Computed values

Within r2SCAN, monoclinic La₂Ca₃Sb₃O₁₄ (space group #12) (remark: metallic, and in good metals electrons carry most of the heat) is found to have a B/G of 1.79, a longitudinal sound velocity v_L of 6.72 km s⁻¹, a transverse elastic wave velocity v_t of 3.80 km s⁻¹, a mean acoustic wave velocity of 4.23 km s⁻¹, a Debye temperature θ_D of 526 K and a glass limit of κ_lat of 1.4 W m-1 K-1.
Within r2SCAN, monoclinic RhSc₃C₄ (space group #12) (remark: metallic, and in good metals electrons carry most of the heat) is found to have a B/G of 1.51, a longitudinal sound velocity v_L of 8.35 km s⁻¹, a transverse elastic wave velocity v_t of 4.95 km s⁻¹, a mean acoustic wave velocity of 5.49 km s⁻¹, a Debye temperature θ_D of 722 K and a glass limit of κ_lat of 2.0 W m-1 K-1.
orthorhombic AgRb₂I₃ (space group #62) was studied in r2SCAN+rVV10, where its B/G equals 2.22, its longitudinal sound velocity v_L equals 2.32 km s⁻¹, its transverse elastic wave velocity v_t equals 1.23 km s⁻¹, its mean acoustic wave velocity equals 1.37 km s⁻¹, its Debye temperature θ_D equals 119 K and its glass limit of κ_lat equals 0.22 W m-1 K-1.
Within r2SCAN, rhombohedral Nb₈ZrHf₃ (space group #160) (remark: metallic, and in good metals electrons carry most of the heat) is found to have a B/G of 5.67, a longitudinal sound velocity v_L of 4.37 km s⁻¹, a transverse elastic wave velocity v_t of 1.65 km s⁻¹, a mean acoustic wave velocity of 1.87 km s⁻¹, a Debye temperature θ_D of 206 K and a glass limit of κ_lat of 0.58 W m-1 K-1.